First-principles data

When a (10-11)-oriented rhombohedral NiCu surface (R-3m) (outermost layer Cu, subsurface Ni) is calculated with r2SCAN, the atom-projected moment m of the Ni atoms closest to the surface is 0.77 μB.

We ran r2SCAN on a (110)-oriented tetragonal GeMoO4 surface (I41md) (outermost layer 2 O, subsurface GeMo) and found that its atom-projected moment m of the Mo atoms closest to the surface is 0.83 μB.

We ran r2SCAN on the (001) surface of CoNi2 (Immm) (ending in Ni over Co) and found that its atom-projected moment m of the Ni atoms closest to the surface is 0.93 μB and its atom-projected moment m of the Co atoms closest to the surface is 2.02 μB.

We ran r2SCAN on a (100)-oriented orthorhombic NaV3(PO4)3 surface (Ima2) (outermost layer half a plane of O, subsurface half a plane of NaPO2, half a plane of O and VO2) and found that its atom-projected moment m of the V atoms closest to the surface is 1.57 μB.

When the (110) surface of Fe3Co (Cmcm) (ending in FeCo over 2 Fe) is calculated with r2SCAN, the atom-projected moment m of the Fe atoms closest to the surface is 3.05 μB and the atom-projected moment m of the Co atoms closest to the surface is 1.99 μB.

We ran r2SCAN on the (001) surface of EuDyCuS3 (Pnma) (ending in half a plane of Eu over S) (remark: 4f moments left out) and found that its atom-projected moment m of the Eu atoms closest to the surface is 6.83 μB.

We ran r2SCAN on the (110) surface of CoSn3 (Cmce) (ending in Sn over Sn and Co) and found that its atom-projected moment m of the Co atoms closest to the surface is 1.31 μB.

We ran r2SCAN+U on a (11-1)-oriented monoclinic MnTaO4 surface (P2/c) (outermost layer O, subsurface O, O and MnTa) and found that its atom-projected moment m of the Mn atoms closest to the surface is 3.28 μB.

We ran r2SCAN on the (0001) surface of CaNi3 (R-3m) (ending in half a plane of Ni over Ca) and found that its atom-projected moment m of the Ni atoms closest to the surface is 0.54 μB.